Formula	Space group	Functional	Remark	ΔE_mix vs. I41/amd Sn and I41/amd Si [meV/atom]
SnSi₂	I4₁/amd, No. 141	GFN1-xTB (tight binding)	doubtful: it relaxed to a cell whose proportions differ from the given one's by over 8%	-128.1
Sn3Si5	I-42m	GGA-PBEsol	doubtful: the cell and its end members may not have kept one structure	175.6